Compound & Symmetry & Theory & Volume-normalised absorption cross-section of a small spherical particle in water over 400–700 nm [μm²/μm³] & Volume-normalised absorption cross-section of a small spherical particle in water over 700–1350 nm [μm²/μm³] \\
\hline
Sn$_{3}$AlSr$_{4}$ & Pmm2 & DFT (r2SCAN) & 13 & 5.3 \\